Formula & Space group & Theory & Reflectance at 450 nm [%] & Reflectance at 550 nm [%] & Reflectance at 633 nm [%] & Reflectance at 650 nm [%] \\
\hline
Ru5AlGe4 & P4/mmm, #123 & DFT (r2SCAN) & 51 & 44 & 42 & 42 \\
Mg3Pt2Au & P4/mmm, #123 & DFT (r2SCAN) & 68 & 70 & 73 & 73 \\
Co2GeS4 & Fd-3m, #227 & DFT (r2SCAN) & 31 & 36 & 41 & 40 \\
Ba2Sc2Ge2O & I4/mmm, #139 & r2SCAN+rVV10 & 36 & 40 & 38 & 40 \\
YTiSi3 & P63/mmc, #194 & DFT (r2SCAN) & 47 & 48 & 47 & 47 \\
AcTl2O & P4/nmm & r2SCAN+rVV10 & 51 & 63 & 61 & 60 \\
Rh7Pt5 & C2/m, #12 & DFT (r2SCAN) & 77 & 80 & 81 & 82 \\
Sr2Rh4GaAs3 & P-4m2, #115 & DFT (r2SCAN) & 46 & 53 & 54 & 55 \\
TiWNi6 & P-6m2, #187 & DFT (r2SCAN) & 65 & 66 & 64 & 64 \\
LaNi9Si4 & I4/mcm & DFT (r2SCAN) & 45 & 50 & 51 & 51 \\
Ni8Al2Sn & C2/m, #12 & DFT (r2SCAN) & 49 & 59 & 62 & 62 \\
Y6Pt2Te3S & C2/m, #12 & r2SCAN+rVV10 & 34 & 29 & 24 & 22 \\